First-principles data

Task: estimate the LDA result for Cr₆AgSe₈ (R3̄).
Answer: cell volume V (hexagonal axes, Z = 3) 756.5 Å³ and volume per atom 16.81 Å³

Task: estimate the r2SCAN result for MnFe₅ (P6₃mc).
Answer: cell volume V (12 atoms) 149.3 Å³ and volume per atom 12.44 Å³

Q: What does r2SCAN give for Ca₂Ru₂O₇ (Fd3̄m)?
A: The cell volume V (88 atoms) is 1060 Å³ and the volume per atom is 12.05 Å³.

Task: estimate the r²SCAN+D3(BJ) result for Hf2NbTiN2 (Amm2).
Answer: cell volume V (12 atoms) 167.8 Å³ and volume per atom 13.98 Å³

Task: estimate the PET-OMAD-S (machine-learned potential) result for Nb₃WO₈ (C2/m).
Answer: cell volume V (24 atoms) 275.8 Å³

Task: estimate the SOGGA result for Ga2Al4P3Bi3 (P-4m2).
Answer: cell volume V 302.6 Å³ and number of atoms in the cell 12

Q: What does HISS give for Ta₅Cr₄Ni (P4/mmm)?
A: The cell volume V is 144.7 Å³ and the number of atoms in the cell is 10.

Task: estimate the LDA result for Zr₄Ta₂C₅ (C2/m).
Answer: cell volume V (Z = 2) 284.7 Å³

Q: What does rev-vdW-DF2 give for CrAlC (R-3m)?
A: The cell volume V (hexagonal axes, 18 atoms) is 187.0 Å³.

Task: estimate the r2SCAN result for Sr₂AlGaSn₂H₂ (P3m1).
Answer: cell volume V 356.2 Å³, number of atoms in the cell 16 and volume per atom 22.27 Å³

Q: What does SCAN give for HfTi₂Mo₃N₆ (P3m1)?
A: The cell volume V is 121.7 Å³, the number of formula units Z is 1 and the volume per atom is 10.14 Å³.

Task: estimate the r2SCAN result for Ca₄GaSn (C2/c).
Answer: cell volume V 795.4 Å³ and number of formula units Z 4

Q: What does r²SCAN+D3 give for Si?
A: The cell volume V (8 atoms) is 159.6 Å³.

Q: What does RPBE give for Nb?
A: The cell volume V is 37.01 Å³ and the number of atoms in the cell is 2.

Task: estimate the r²SCAN+rVV10 result for SrVHO₂ (P4/mmm).
Answer: cell volume V 55.95 Å³ and number of atoms in the cell 5

Q: What does HSE06 give for W₃Te₄ (P6₃/m)?
A: The cell volume V is 333.0 Å³ and the number of formula units Z is 2.